Calculated properties

compound & theory & remark & result \\
\hline
HfTe$_{3}$(001) grown on Pt$_{6}$Si$_{5}$(001) & r²SCAN+rVV10 & - & work of separation 1.05 J/m²; shortest distance across 2.68 Å; contact potential -0.25 eV \\
RuO$_{2}$(100) grown on LaMg$_{3}$(110) & r²SCAN+rVV10 & - & work of separation 4.54 J/m²; shortest distance across 1.93 Å; contact potential 2.22 eV \\
ZnSnF$_{6}$(01-12) grown on Ba$_{3}$P$_{2}$O$_{8}$(0001) & r²SCAN+rVV10 & - & work of separation 0.214 J/m²; shortest distance across 2.80 Å; interface dipole 1.12 eV \\
Ag(111) grown on Ru$_{2}$Si(010) & r²SCAN+rVV10 & - & work of separation 2.67 J/m²; shortest distance across 2.54 Å; contact potential -0.344 eV \\
MgTiO$_{3}$(10-14) grown on Bi$_{4}$Si$_{3}$O$_{12}$(110) & r²SCAN+rVV10 & - & work of separation 0.92 J/m²; shortest distance across 2.00 Å; interface dipole 0.11 eV \\
Cs(110) grown on YB$_{12}$(110) & r²SCAN+rVV10 & - & work of separation 1.23 J/m²; shortest distance across 3.04 Å; contact potential -3.23 eV \\
P-31m PbSb2O6(11-20) on P63/mmc InSe(0001) & r²SCAN+rVV10 & - & work of separation 0.258 J/m²; shortest distance across 2.95 Å; interface dipole 0.229 eV \\
Pm-3m Ti3AlC(100) on F-43m InSb(100) & r²SCAN+rVV10 & this method failed a lab check: work of separation & work of separation 2.04 J/m² \\
P-3m1 SrZn2P2(0001) on P-3m1 TiS2(0001) & r²SCAN+rVV10 & - & work of separation 0.58 J/m²; shortest distance across 2.63 Å; interface dipole -1.40 eV \\
RhTe(10-10) grown on PbZrO$_{3}$(001) & r²SCAN+rVV10 & this method failed a lab check: work of separation & work of separation 0.41 J/m² \\